C$_5$H$_4$N$_2$O$_3$S$_2$ in P-1, (001) in-plane biaxial strain of -2.4%
functional: r²SCAN+D3(BJ)
longest distance from S to its first shell of neighbours: 1.755 Å